DFT results

Formula; Space group; Method; Energy of Bi³⁺'s A band in absorption [eV]
monoclinic Ta2YLa2LiO8F4; C2/c; r²SCAN with spin-orbit coupling, ΔSCF scaled to measurement; 4.78